DFT results

Compound	Space group	Functional	Result
ZrTeI2	C2/m	HSE06	unit-cell volume (Z = 4) 670.6 Å³
LiBiZr2O6	P4/mmm	PBE	cell volume V (Z = 1) 140.7 Å³
antiperovskite Sr3NBi	-	PBE+D3(BJ)	cell volume 142.6 Å³; number of atoms in the cell 5
Hg7CdInGa15O32	R3m, no. 160	r2SCAN+rVV10	unit cell volume (hexagonal axes) 1969 Å³; number of formula units Z 3